Formula, Space group, System, Theory, Remark, Result
V₂Cu, "P2₁/m, No. 11", -, optB86b-vdW, -, calculated band gap 0.00 eV
Sr3Fe3TaSi2O14, P321, -, HSE06, -, sizes of the largest moments within atomic spheres (Fe) 3.87 μB; sizes of the largest moments within atomic spheres (O) 0.16 μB
KAuTe, "F-43m, No. 216", -, LDA, -, lowest optical phonon at the zone centre (negative if imaginary) 42.30 cm⁻¹
PtCu₂, "C2/m, No. 12", -, LDA, -, volume 12.3 Å³ per atom
Bi3SbS6, P21/m, "(10-2) surface, ending in S over SbS", r²SCAN+rVV10, -, surface energy 0.29 J/m²
orthorhombic perovskite calcium hafnium oxide, -, -, HSE06, -, volume 12.7 Å³ per atom
BaZrN₂, "P4/nmm, No. 129", "missing nitrogen atom (VN), 2c (0.25, 0.25, 0.68)", HSE06, further charges may be stable, transition level above valence band (+2/+1) 1.08 eV; transition level below conduction band (+2/+1) 0.99 eV; transition level above valence band (+1/0) 2.07 eV; transition level below conduction band (+1/0) 0.00 eV
NiPSe3, C2/m, -, HSE06, -, calculated layer band gap 2.59 eV
Cs₄La₃YO₈, "R-3m, No. 166", -, r2SCAN, -, electron mass (in the ab plane) 0.50 m_e; electron mass (along c) 0.78 m_e
CaCdSn₂Se₄, "P2/m, No. 10", missing cadmium atom (VCd), r²SCAN+rVV10 with HSE06 band edges, -, transition level above valence band (0/-1) 0.00 eV; transition level below conduction band (0/-1) 0.27 eV; transition level above valence band (-1/-2) 0.00 eV; transition level below conduction band (-1/-2) 0.27 eV
Nb₂IrPd, "P4/mmm, No. 123", -, r2SCAN, -, unscreened plasma energy of free electrons 6.88 eV; least unscreened plasma energy over polarisations 6.82 eV; lowest plasmon 12.25 eV; plasmonic quality −ε1/ε2 at 633 nm 0.10; sunlight absorbed by an opaque piece 34 %; daylight through a 10 nm film 13 %
MgHf₂Al₃, "P6₃/mmc, No. 194", -, r2SCAN, -, field gradient Vzz (Mg) 1.14 ×10²¹ V/m²; field gradient's asymmetry (Mg) 0.00; quadrupole coupling size (Mg) 5.49 MHz; highest NQR line (Mg) 1.65 MHz
NaZnCrCl6, P-31c, -, r²SCAN+U, -, electron density of states mass 15 m_e; effective density of conduction states at 300 K 1.5e+21 per cm³; distance to the next conduction band of its spin 0.00 eV; hole mass 5.6 m_e; hole density of states mass 5.2 m_e; effective density of valence states at 300 K 3e+20 per cm³
rhombohedral Ba₃W₂O₉(01-12) on top of anosovite-type tantalum(V) nitride (001), -, -, r²SCAN+rVV10 with HSE06 band edges, -, valence offset (film less substrate) -2.40 eV; conduction offset (film less substrate) 0.29 eV
Ca5PtGe2, I4/mcm, -, r2SCAN, -, states at the Fermi level 0.30 per eV per atom
PbMgMnCl₆, "P-31c, No. 163", -, r²SCAN+U+rVV10, -, electron effective mass 1.30 electron masses